First-principles data

KAlBi in Pbcm | DFT-r2SCAN | net moment 0.00 μB/formula unit
NaScMnH7 in P1 | DFT-PBE | net moment 0.00 μB/formula unit
Ba₂La₂NiAs₄ in P6₃/mmc | DFT-r2SCAN (remark: the magnetic order is undecided) | net moment 0.81 μB/formula unit
Na₂ReI₆ in R3̄ | SCAN (remark: another spin order may be lower) | net moment 3.00 μB/formula unit
BaCoNiSb₂ in I4̄m2 | LAK (remark: another spin order may be lower) | net moment 1.98 μB/formula unit
AcTe3 in Cmcm | vdW-DF-cx | net moment 0.00 μB/formula unit
CoPt3AgCd3 in P4mm | WC (remark: another spin order may be lower) | net moment 1.72 μB/formula unit
ThTeCl2 in C2/m | r2SCAN+rVV10 | net moment 0.00 μB/formula unit
BaIr₂Sb₂ in I4/mmm | r2SCAN+rVV10 | net moment 0.00 μB/formula unit
Cs2PdCl4F in I4/mmm | DFT-r2SCAN | net moment 0.00 μB/formula unit
KLuZnSe₃ in Cmcm | r2SCAN+rVV10 | net moment 0.00 μB/formula unit
NbV2O6 in Pmn21 | PBE+U | net moment 3.00 μB/formula unit